## Zr3Rh2PdAlIn2 in Amm2
PBEsol results
unit-cell volume: 325.5 Å³
number of formula units Z: 2
volume per atom: 18.08 Å³

## Zr2GeTiO8 in I-4
rigid-ion Morse (force field) results
unit cell volume (Z = 2): 258.0 Å³

## CoPt2NiAl4 in Pm
PBEsol results
unit cell volume (8 atoms): 105.1 Å³
volume per atom: 13.14 Å³

## NiZnAl in P42/mmc
PBEsol results
cell volume V (6 atoms): 87.42 Å³
volume per atom: 14.57 Å³

## Os5Pd2 in R-3m
r²SCAN results
volume of the unit cell (hexagonal axes): 300.1 Å³
number of formula units Z: 3

## Cr2NiPd8 in C2/m
r²SCAN results
unit-cell volume: 318.6 Å³
number of formula units Z: 2
volume per atom: 14.48 Å³

## tetragonal BaPbO3 in I4/mcm
optPBE-vdW results
unit cell volume: 329.4 Å³
number of formula units Z: 4

## CaPtGeH in P4/nmm
BEEF-vdW results
volume of the conventional unit cell (Z = 2): 137.8 Å³

## Tl2Te5 in I4/m
PBE+D3(BJ) results
volume of the unit cell (Z = 2): 485.4 Å³

## Sc3Sb2Te in P-3m1
PET-OMAD-S (machine-learned potential) results
conventional cell volume (6 atoms): 147.0 Å³

## PdPtGe in P3m1
PBEsol results
unit cell volume: 94.40 Å³
number of formula units Z: 2
volume per atom: 15.73 Å³

## β-Rb2C2O4
r²SCAN results
unit cell volume: 256.8 Å³
number of atoms in the cell: 16